compound & symmetry & method & result \\
\hline
monoclinic RbNa$_2$Sc$_3$S$_6$ (rubidium sodium scandium sulfide) & Cm & hybrid DFT (HSE06) & unit cell volume (Z = 2) 530.3 Å³ \\
monoclinic Na$_3$In$_2$GaO$_6$ (sodium indium gallium oxide) & C2/m & DFT (r2SCAN) & cell volume V (24 atoms) 286.4 Å³; volume per atom 11.93 Å³ \\
orthorhombic GdPb$_8$Ge (gadolinium lead germanide) & Cmcm & DFT (r2SCAN) & cell volume V (Z = 4) 1181 Å³ \\
orthorhombic As1 Se4 Th5 & Immm & DFT (r2SCAN) & unit cell volume 528.6 Å³; number of formula units Z 2 \\
rhombohedral YScAl$_2$O$_6$ (yttrium scandium aluminum oxide) & R32 & MACE-MPA-0 (machine-learned potential) & volume of the conventional unit cell (hexagonal axes, 30 atoms) 300.9 Å³ \\
tetragonal Mn-Co-Ni-Bi compound Mn$_{16}$CoNi$_3$Bi$_8$ & P422 & DFT (r2SCAN) & unit-cell volume (Z = 1) 536.8 Å³ \\
tetragonal Pd-Pb-Bi compound Pd$_3$Pb$_3$Bi$_4$ & I422 & r²SCAN+rVV10 & unit cell volume (Z = 8) 1971 Å³; volume per atom 24.64 Å³ \\
wurtzite gallium mononitride & P6$_3$mc & PET-OMAD-S (machine-learned potential) & cell volume V 45.52 Å³; number of formula units Z 2 \\
tetragonal Nb$_3$P (niobium phosphide) & I$\bar{4}$2m & DFT (r2SCAN) & unit cell volume (32 atoms) 527.5 Å³; volume per atom 16.48 Å³ \\
cubic Cl1 Se1 Y1 & F$\bar{4}$3m & rSCAN & unit cell volume 305.5 Å³; number of formula units Z 4 \\
rhombohedral LiTl$_2$In$_3$F$_{12}$ (lithium thallium indium fluoride) & R$\bar{3}$m & DFT (r2SCAN) & cell volume V (hexagonal axes) 959.6 Å³; number of formula units Z 3 \\
rhombohedral Al4 As4 Ga1 P1 & R3m & DFT (PBE) & cell volume V (hexagonal axes) 690.5 Å³; number of formula units Z 3 \\
cubic Al2 Ca3 Ge3 O12 & Ia$\bar{3}$d & DFT (PBEsol) & volume of the conventional unit cell 1776 Å³; number of atoms in the cell 160 \\
TiAlSi & Cmcm & DFT (PBEsol) & volume of the unit cell (12 atoms) 176.5 Å³; volume per atom 14.71 Å³ \\
B20 NiSi & P213 & DFT (PBE) & volume of the conventional unit cell (Z = 4) 92.27 Å³ \\
tetragonal potassium metaperiodate (KIO$_4$) & I4$_1$/a & r²SCAN+rVV10 & cell volume V 397.7 Å³; number of atoms in the cell 24 \\